{"formula": "ordered Hg0.2Cd0.8Se", "sg": "R3m", "xc": "r²SCAN+rVV10", "percent a-axis strain at 1% volumetric strain": 0.33, "axial strain εc (%) at a volume strain of 1%": 0.33}
{"formula": "niobium telluride (Nb3Te2)", "sg": "P2_1/m", "xc": "DFT-r2SCAN", "reflectivity at 450 nm [%]": 47, "reflectivity at 550 nm [%]": 49, "reflectivity at 633 nm [%]": 50, "reflectivity at 650 nm [%]": 50}
{"formula": "hexagonal Be3N2", "xc": "r²SCAN shifted to the HSE06 gap", "static refractive index n(0)": 2.06, "ε∞": 4.25, "index of refraction at 589 nm": 2.09, "Δn (long-wavelength limit)": 0.153, "Δn(589 nm)": 0.168, "Abbe number": 52}
{"formula": "Ba3HgN2O", "sg": "P4/mmm", "xc": "DFT-PBEsol", "compression modulus [GPa]": 62}